DFT results

CdPbTeO₆ (P-31c) was studied in DFT-r2SCAN, where its theoretical minimum direct band gap with spin-orbit coupling equals 1.34 eV.

Within r2SCAN+rVV10, HgTl₂Br₂Cl₂ (C2/m) is found to have a theoretical minimum direct band gap with spin-orbit coupling of 1.93 eV.

Cd₂BiNa₃O₆ (C2/m) was studied in DFT-r2SCAN, where its theoretical minimum direct band gap with spin-orbit coupling equals 1.52 eV.

ScCuRaSe₃ (Cmcm) was studied in r2SCAN+rVV10, where its theoretical minimum direct band gap with spin-orbit coupling equals 1.05 eV.

SnRuMnTa (F-43m) was studied in DFT-r2SCAN, where its theoretical minimum direct band gap with spin-orbit coupling equals 0.62 eV.

AgH4Te (C2/m) was studied in r2SCAN+rVV10, where its theoretical minimum direct band gap with spin-orbit coupling equals 0.61 eV.

ThPbCl₁₄ (P1) was studied in r2SCAN+rVV10, where its theoretical minimum direct band gap with spin-orbit coupling equals 1.54 eV.

Within DFT-r2SCAN, RhCoZr₂Sb₂ (Pm) is found to have a theoretical minimum direct band gap with spin-orbit coupling of 1.08 eV.

C₃H₃IO₂ (Cmce) was studied in r2SCAN+rVV10, where its theoretical minimum direct band gap with spin-orbit coupling equals 2.64 eV.

PaSr₂Tl₃Se₆ (C2/m) was studied in r2SCAN+rVV10, where its theoretical minimum direct band gap with spin-orbit coupling equals 1.29 eV.

PtC₂N₂H₈Cl₂ (P-1) was studied in r2SCAN+rVV10, where its theoretical minimum direct band gap with spin-orbit coupling equals 2.01 eV.

Within DFT-r2SCAN, Bi12RuO20 (I23) is found to have a theoretical minimum direct band gap with spin-orbit coupling of 0.89 eV.

Within r2SCAN+rVV10, In₂MgTe₂Se₂ (C2) is found to have a theoretical minimum direct band gap with spin-orbit coupling of 1.41 eV.

Rb₃SeI (Pnma) was studied in r2SCAN+rVV10, where its theoretical minimum direct band gap with spin-orbit coupling equals 1.96 eV.

RbTlHg2Br6 (C2/c) was studied in r2SCAN+rVV10, where its theoretical minimum direct band gap with spin-orbit coupling equals 2.58 eV.

Within r2SCAN+rVV10, PbTlAsF₆ (P3) is found to have a theoretical minimum direct band gap with spin-orbit coupling of 3.77 eV.

Within DFT-r2SCAN, TlRuAcH₆ (P3m1) is found to have a theoretical minimum direct band gap with spin-orbit coupling of 2.03 eV.

Within r2SCAN+rVV10, Mg3GeTe4 (I-42m) is found to have a theoretical minimum direct band gap with spin-orbit coupling of 1.81 eV.